crystal  symmetry  method  result
Sr2AuSn3  Cm  r2SCAN meta-GGA  5d-projected electron count per Au site in the occupied bands 9.7; occupied Au 5d band center relative to the Fermi level -4.81 eV; 5s-projected electron count per Sn site in the occupied bands 1.6; occupied Sn 5s band center relative to the Fermi level -7.39 eV; 5p-projected electron count per Sn site in the occupied bands 3.1; occupied Sn 5p band center relative to the Fermi level -2.68 eV
La12In3Al  P4/mmm  r2SCAN meta-GGA  5p-projected electron count per In site in the occupied bands 2.1; occupied In 5p band center relative to the Fermi level -1.20 eV; 3p-projected electron count per Al site in the occupied bands 2.1; occupied Al 3p band center relative to the Fermi level -1.18 eV
Mg5Pd6Cu  Immm  r2SCAN meta-GGA  4d-projected electron count per Pd site in the occupied bands 9.6; occupied Pd 4d band center relative to the Fermi level -3.26 eV; 3d-projected electron count per Cu site in the occupied bands 9.8; occupied Cu 3d band center relative to the Fermi level -2.32 eV
MnAu3  P4/mmm  r2SCAN meta-GGA  3d-projected electron count per Mn site in the occupied bands 5.5; occupied Mn 3d band center relative to the Fermi level -3.51 eV; 5d-projected electron count per Au site in the occupied bands 9.7; occupied Au 5d band center relative to the Fermi level -4.66 eV
RaZn2P2  I4/mmm  r2SCAN meta-GGA  3d-projected electron count per Zn site in the occupied bands 10; centre of gravity of the occupied Zn 3d states with respect to the top of the valence band -7.38 eV; 3p-projected electron count per P site in the occupied bands 4.8; centre of gravity of the occupied P 3p states with respect to the top of the valence band -2.67 eV
LiAlAs2O7  C2  r2SCAN meta-GGA  2p-projected electron count per O site in the occupied bands 5.0; centre of gravity of the occupied O 2p states with respect to the top of the valence band -2.47 eV
AgAuZn2  P4/mmm  r2SCAN meta-GGA  4d-projected electron count per Ag site in the occupied bands 9.9; occupied Ag 4d band center relative to the Fermi level -5.45 eV; 5d-projected electron count per Au site in the occupied bands 9.8; occupied Au 5d band center relative to the Fermi level -5.15 eV; 3d-projected electron count per Zn site in the occupied bands 10; occupied Zn 3d band center relative to the Fermi level -7.90 eV
EuCdPb  P63mc  r2SCAN meta-GGA  5d-projected electron count per Eu site in the occupied bands 1.7; occupied Eu 5d band center relative to the Fermi level -2.85 eV; 4f-projected electron count per Eu site in the occupied bands 6.9; occupied Eu 4f band center relative to the Fermi level -0.42 eV; 4d-projected electron count per Cd site in the occupied bands 9.9; occupied Cd 4d band center relative to the Fermi level -9.44 eV
NiIrSb6  C2/m  r²SCAN+rVV10  5p-projected electron count per Sb site in the occupied bands 3.3; occupied Sb 5p band center relative to the Fermi level -3.80 eV
Sr2Sc2Bi2S  I4/mmm  r²SCAN+rVV10  3p-projected electron count per S site in the occupied bands 4.8; occupied S 3p band center relative to the Fermi level -5.77 eV
K3Mn2SnBr9  P-3m1  r²SCAN+U+rVV10  3p-projected electron count per K site in the occupied bands 6.0; centre of gravity of the occupied K 3p states with respect to the top of the valence band -13.67 eV; 3d-projected electron count per Mn site in the occupied bands 5.2; centre of gravity of the occupied Mn 3d states with respect to the top of the valence band -3.86 eV; 5s-projected electron count per Sn site in the occupied bands 1.9; centre of gravity of the occupied Sn 5s states with respect to the top of the valence band -4.97 eV
YCoBN  P4/nmm  r2SCAN meta-GGA  2p-projected electron count per N site in the occupied bands 4.1; occupied N 2p band center relative to the Fermi level -4.35 eV
Ca3Si5  Fdd2  r2SCAN meta-GGA  3p-projected electron count per Si site in the occupied bands 3.4; occupied Si 3p band center relative to the Fermi level -2.93 eV
MgAu4In  Cmmm  r2SCAN meta-GGA  5d-projected electron count per Au site in the occupied bands 9.7; occupied Au 5d band center relative to the Fermi level -4.68 eV; 5s-projected electron count per In site in the occupied bands 1.3; occupied In 5s band center relative to the Fermi level -6.33 eV; 5p-projected electron count per In site in the occupied bands 2.6; occupied In 5p band center relative to the Fermi level -4.05 eV
ZrNiZn  P-62m  r2SCAN meta-GGA  4d-projected electron count per Zr site in the occupied bands 3.4; occupied Zr 4d band center relative to the Fermi level -2.22 eV; 3d-projected electron count per Ni site in the occupied bands 8.9; occupied Ni 3d band center relative to the Fermi level -2.20 eV; 3d-projected electron count per Zn site in the occupied bands 9.9; occupied Zn 3d band center relative to the Fermi level -7.22 eV
HfAu2Zn8  Immm  r2SCAN meta-GGA  5d-projected electron count per Hf site in the occupied bands 4.1; occupied Hf 5d band center relative to the Fermi level -2.42 eV; 5d-projected electron count per Au site in the occupied bands 9.7; occupied Au 5d band center relative to the Fermi level -5.23 eV; 3d-projected electron count per Zn site in the occupied bands 10; occupied Zn 3d band center relative to the Fermi level -7.81 eV
Ga3Sn5  Cmmm  r2SCAN meta-GGA  4s-projected electron count per Ga site in the occupied bands 1.5; occupied Ga 4s band center relative to the Fermi level -5.09 eV; 4p-projected electron count per Ga site in the occupied bands 1.7; occupied Ga 4p band center relative to the Fermi level -4.09 eV; 5s-projected electron count per Sn site in the occupied bands 1.6; occupied Sn 5s band center relative to the Fermi level -6.51 eV
SrCoSbO5  C2/c  r²SCAN+U  2p-projected electron count per O site in the occupied bands 5.1; centre of gravity of the occupied O 2p states with respect to the top of the valence band -2.39 eV
Y7BBr12  R-3  r²SCAN+rVV10  4d-projected electron count per Y site in the occupied bands 1.8; occupied Y 4d band center relative to the Fermi level -3.37 eV; 2p-projected electron count per B site in the occupied bands 2.7; occupied B 2p band center relative to the Fermi level -1.79 eV; 4p-projected electron count per Br site in the occupied bands 5.3; occupied Br 4p band center relative to the Fermi level -5.36 eV
HfSnO3  R-3  r²SCAN+rVV10  5d-projected electron count per Hf site in the occupied bands 1.7; centre of gravity of the occupied Hf 5d states with respect to the top of the valence band -4.78 eV; 5s-projected electron count per Sn site in the occupied bands 1.6; centre of gravity of the occupied Sn 5s states with respect to the top of the valence band -4.55 eV; 5p-projected electron count per Sn site in the occupied bands 1.1; centre of gravity of the occupied Sn 5p states with respect to the top of the valence band -3.57 eV
C16H28N2O5S  P1  r²SCAN+rVV10  2p-projected electron count per C site in the occupied bands 2.8; centre of gravity of the occupied C 2p states with respect to the top of the valence band -4.93 eV; 1s-projected electron count per H site in the occupied bands 0.7; centre of gravity of the occupied H 1s states with respect to the top of the valence band -4.93 eV; 2p-projected electron count per O site in the occupied bands 4.6; centre of gravity of the occupied O 2p states with respect to the top of the valence band -3.44 eV
RbK2NaBr4  Cmcm  r²SCAN+rVV10  4p-projected electron count per Rb site in the occupied bands 6.0; centre of gravity of the occupied Rb 4p states with respect to the top of the valence band -9.19 eV; 3p-projected electron count per K site in the occupied bands 6.0; centre of gravity of the occupied K 3p states with respect to the top of the valence band -11.55 eV; 4p-projected electron count per Br site in the occupied bands 5.8; centre of gravity of the occupied Br 4p states with respect to the top of the valence band -0.72 eV
La3Ga3Ge  Imm2  r2SCAN meta-GGA  4p-projected electron count per Ga site in the occupied bands 2.2; occupied Ga 4p band center relative to the Fermi level -1.99 eV; 4s-projected electron count per Ge site in the occupied bands 1.2; occupied Ge 4s band center relative to the Fermi level -8.71 eV; 4p-projected electron count per Ge site in the occupied bands 2.8; occupied Ge 4p band center relative to the Fermi level -2.69 eV
Cs2SrTa6Cl18  R-3  r²SCAN+rVV10  5p-projected electron count per Cs site in the occupied bands 6.0; centre of gravity of the occupied Cs 5p states with respect to the top of the valence band -8.58 eV; 5d-projected electron count per Ta site in the occupied bands 3.5; centre of gravity of the occupied Ta 5d states with respect to the top of the valence band -3.19 eV; 3p-projected electron count per Cl site in the occupied bands 5.4; centre of gravity of the occupied Cl 3p states with respect to the top of the valence band -4.54 eV
SrLaGaS4  P21/m  r²SCAN+rVV10  3p-projected electron count per S site in the occupied bands 4.8; centre of gravity of the occupied S 3p states with respect to the top of the valence band -2.16 eV
(N2H6)(C2O2N8)  P-1  r²SCAN+rVV10  2p-projected electron count per N site in the occupied bands 3.1; centre of gravity of the occupied N 2p states with respect to the top of the valence band -5.36 eV
La2Mn2Si2N  C2/m  r2SCAN meta-GGA  5d-projected electron count per La site in the occupied bands 2.0; occupied La 5d band center relative to the Fermi level -2.67 eV; 4f-projected electron count per La site in the occupied bands 0.2; occupied La 4f band center relative to the Fermi level -1.95 eV; 3d-projected electron count per Mn site in the occupied bands 5.5; occupied Mn 3d band center relative to the Fermi level -2.99 eV
Ca2Pd3Al4Si  P-4m2  r2SCAN meta-GGA  4d-projected electron count per Pd site in the occupied bands 9.4; occupied Pd 4d band center relative to the Fermi level -3.79 eV; 3p-projected electron count per Al site in the occupied bands 2.3; occupied Al 3p band center relative to the Fermi level -3.09 eV; 3p-projected electron count per Si site in the occupied bands 3.1; occupied Si 3p band center relative to the Fermi level -3.64 eV
Pd7ZnP2Te2  I4/mmm  r2SCAN meta-GGA  4d-projected electron count per Pd site in the occupied bands 9.3; occupied Pd 4d band center relative to the Fermi level -3.25 eV; 3d-projected electron count per Zn site in the occupied bands 10; occupied Zn 3d band center relative to the Fermi level -6.89 eV; 3p-projected electron count per P site in the occupied bands 3.4; occupied P 3p band center relative to the Fermi level -4.13 eV
La3Ni2Pt13  P6/mmm  r2SCAN meta-GGA  5d-projected electron count per Pt site in the occupied bands 8.9; occupied Pt 5d band center relative to the Fermi level -3.40 eV
Ag5ZnGa2  Immm  r2SCAN meta-GGA  4d-projected electron count per Ag site in the occupied bands 9.8; occupied Ag 4d band center relative to the Fermi level -5.29 eV; 3d-projected electron count per Zn site in the occupied bands 10; occupied Zn 3d band center relative to the Fermi level -7.89 eV; 4s-projected electron count per Ga site in the occupied bands 1.4; occupied Ga 4s band center relative to the Fermi level -6.31 eV
LiCa3SbO6  R-3c  r2SCAN meta-GGA  5s-projected electron count per Sb site in the occupied bands 0.6; centre of gravity of the occupied Sb 5s states with respect to the top of the valence band -7.04 eV; 5p-projected electron count per Sb site in the occupied bands 1.1; centre of gravity of the occupied Sb 5p states with respect to the top of the valence band -3.92 eV; 2p-projected electron count per O site in the occupied bands 5.3; centre of gravity of the occupied O 2p states with respect to the top of the valence band -1.63 eV